Computed values

In experiments on WSi2 (I4/mmm), the plasma energy is 1.7 eV (in the basal plane, optical). tetragonal tungsten disilicide was studied in r²SCAN, from the optical spectrum, where its ħω_p (Drude) equals 2.72 eV.

tetragonal Fe₅Ni₄ intermetallic (#139) was studied in r²SCAN, from the optical spectrum, where its ħω_p (Drude) equals 6.19 eV.